Simulation summary

La6NbO12 (R-3, rhombohedral) | r2SCAN | cell volume V (hexagonal axes) 916.0 Å³ | number of formula units Z 3
CoGeN2 (P6_3/mmc, hexagonal) | vdW-DF2 | cell volume V 91.30 Å³ | number of atoms in the cell 8
SrYGa4 (F-43m, cubic) | SevenNet-l3i5 (machine-learned potential) | cell volume V 522.0 Å³ | number of formula units Z 4 | volume per atom 21.75 Å³
Ca2O2Cl3 (C2/m, monoclinic) | PBEsol | cell volume V (14 atoms) 303.5 Å³
KTaMoO6 (R3m) | LDA | cell volume V (hexagonal axes) 348.8 Å³ | number of atoms in the cell 27
Ir2ZnSn2 (Pmmn) | PBEsol | cell volume V (10 atoms) 180.1 Å³
Ru2CoSn (Fm-3m) | rev-vdW-DF2 | cell volume V (16 atoms) 232.0 Å³
CsW2Cl7 (I4/mmm, tetragonal) | r2SCAN+U+rVV10 | cell volume V 496.2 Å³ | number of formula units Z 2
Sr2PtPd (Fm-3m) | OFR2 | cell volume V (Z = 4) 388.4 Å³ | volume per atom 24.27 Å³
TiC6 (P6/mmm, hexagonal) | r2SCAN | cell volume V 60.27 Å³ | number of atoms in the cell 7
Fe10Ga5Sn (Immm, orthorhombic) | PBEsol | cell volume V 392.6 Å³ | number of atoms in the cell 32
chalcopyrite magnesium silicon arsenide | LDA | cell volume V 366.7 Å³ | number of atoms in the cell 16
TeCl2 (P42/mnm) | MACE-MPA-0+D3(BJ) (machine-learned potential) | cell volume V (6 atoms) 211.3 Å³ | volume per atom 35.21 Å³
wurtzite InN (P63mc) | r2SCAN | cell volume V (Z = 2) 62.36 Å³
CdZn4S2Se3 (I-4m2, tetragonal) | PET-OMat-S (machine-learned potential) | cell volume V 466.3 Å³ | number of formula units Z 2
CoAgCu5 (R3m, rhombohedral) | EAM (force field) | cell volume V (hexagonal axes, Z = 3) 267.3 Å³ | volume per atom 12.73 Å³